r2SCAN gives Sr2MgPd4P3 [P-4m2] a permittivity at 633 nm (ε1) of -3.3 and a permittivity at 633 nm (ε2) of 11.
r2SCAN predicts that MgInGaSe₄ [I-4] has a powder d of 20.5 pm/V, a largest d with pump and harmonic polarised alike of 28.0 pm/V and a Miller ratio of 0.186 pm/V.
r2SCAN gives Ni₂In₂Ga [Immm] a reflectance (450 nm) of 47 %, a reflectance (550 nm) of 50 %, a reflectance (633 nm) of 53 % and a reflectance (650 nm) of 54 %.
r²SCAN with HSE06 band edges gives interstitial Sc in Y₃ScO₆ [Cmc2₁] (remark: further charges may be stable) a unpaired electrons (charge +3) of 0.00 and a unpaired electrons (charge +2) of 1.